Computed values

CPbSiSn (Cm) / PET-OMat-S (machine-learned potential) / unit cell volume (24 atoms): 514.7 Å³ / volume per atom: 21.45 Å³
HfNZr4 (C2/c) / DFT (r2SCAN) / unit-cell volume (24 atoms): 479.5 Å³ / volume per atom: 19.98 Å³
MoSTe (P63mc) / PBE+D3(BJ) / cell volume V (Z = 2): 121.8 Å³
MgO6Sn2Te (Fm-3m) / SevenNet-l3i5 (machine-learned potential) / cell volume: 512.8 Å³ / number of atoms in the cell: 40
AlN4Sc3 (I4/mmm) / DFT (PBE) / unit cell volume: 173.5 Å³ / number of formula units Z: 2
Cs7Cu7O16 (Cmcm) / r²SCAN+U / conventional cell volume: 2940 Å³ / number of formula units Z: 4
NaAc5Se8 (I-4) / r²SCAN+rVV10 / cell volume (28 atoms): 812.0 Å³
scheelite lutetium niobate / BEEF-vdW / unit-cell volume (24 atoms): 297.9 Å³
B2MoNi (Pnma) / DFT (r2SCAN) / volume of the conventional unit cell (Z = 4): 145.4 Å³ / volume per atom: 9.090 Å³
rhombohedral indium monoselenide / PBE+D3(BJ) / unit cell volume (hexagonal axes): 351.5 Å³ / number of atoms in the cell: 12
LaNiRhSn2 (P4/nmm) / DFT (r2SCAN) / unit cell volume: 209.0 Å³ / number of formula units Z: 2 / volume per atom: 20.90 Å³
Li (Im-3m) / MEAM (force field) / volume of the conventional unit cell (2 atoms): 44.07 Å³
Pb9Rb4 (I4mm) / DFT (PBE) / unit cell volume: 1179 Å³ / number of formula units Z: 2
MgHg3Te4 (P-43m) / MACE-MPA-0 (machine-learned potential) / unit cell volume: 291.8 Å³ / number of formula units Z: 1 / volume per atom: 36.47 Å³
CrCuF7Sr (C2/c) / hybrid DFT (HSE06) / unit cell volume: 572.0 Å³ / number of formula units Z: 4
PdSi (C2/m) / hybrid DFT (HSE06) / unit cell volume (16 atoms): 240.5 Å³ / volume per atom: 15.03 Å³
MoMnFeZn (F-43m) / TM / unit-cell volume (16 atoms): 196.3 Å³
zinc-blende cadmium(II) sulfide / AFQMC / volume of the unit cell: 199.3 Å³ / number of atoms in the cell: 8
CKNO (R3m) / OFR2 / conventional cell volume (hexagonal axes, Z = 3): 231.0 Å³ / volume per atom: 19.25 Å³
C2N2Ti3V (Cm) / DFT (PBEsol) / conventional cell volume (Z = 2): 149.2 Å³ / volume per atom: 9.325 Å³
ordered ZnS0.5Se0.5 (P-4m2) / DFT (PBEsol) / unit-cell volume (4 atoms): 82.79 Å³ / volume per atom: 20.70 Å³
CoPd (P4/mmm) / OFR2 / volume of the conventional unit cell (Z = 1): 25.54 Å³
half-Heusler CoMnSb (F-43m) / SevenNet-l3i5 (machine-learned potential) / unit-cell volume: 197.6 Å³ / number of atoms in the cell: 12 / volume per atom: 16.47 Å³
face-centered cubic platinum / DFT (PBEsol) / unit cell volume (4 atoms): 60.04 Å³
Li3Cu(C6H4O3N)4·4H2O (P1) / r²SCAN+D4 / volume of the unit cell: 694.8 Å³ / number of atoms in the cell: 72 / volume per atom: 9.650 Å³
Ag2FePd3 (P4/mmm) / MS-B86bl / cell volume (6 atoms): 91.57 Å³ / volume per atom: 15.26 Å³
IrGe (Pnma) / PET-MAD-S 1.6 (machine-learned potential) / unit cell volume (8 atoms): 125.7 Å³
Sr2Ni12P7 (P-6) / DFT (r2SCAN) / unit-cell volume: 267.3 Å³ / number of formula units Z: 1
AlLiRh2 (Fm-3m) / DFT-LDA / volume of the conventional unit cell: 194.6 Å³ / number of atoms in the cell: 16
Fe4Ga2HfMo (P4/mmm) / DFT (r2SCAN) / cell volume: 108.9 Å³ / number of atoms in the cell: 8
Cl2NbS2 (C2/m) / rVV10 / cell volume: 439.4 Å³ / number of formula units Z: 4
HfSnSe4 (P-1) / r²SCAN+D3(BJ) / unit cell volume (Z = 1): 157.7 Å³